Calculated properties

Compound; Symmetry; Method; Volume of the unit cell (hexagonal axes, 9 atoms) [Å³]
Ru; R-3m; DFT-PBEsol; 120.2